DFT results

With AMSET without the carriers' screening of phonons (r²SCAN's bands fitted to HSE06's, with spin-orbit coupling), we obtain for monoclinic KNa3InGa3BiSb15 (space group Pm, #6) an n-type Seebeck coefficient S (10¹⁹ cm⁻³, 600 K, AMSET) of -363 uV/K, a Fröhlich scattering rate for electrons in the pristine material at 600 K of 55.3 per ps, a POP share of the total electron scattering rate at 600 K (pure crystal) of 81 % and an n-type electrical conductivity from AMSET at a carrier density of 10¹⁹ cm⁻³ and T = 600 K of 89 S/cm.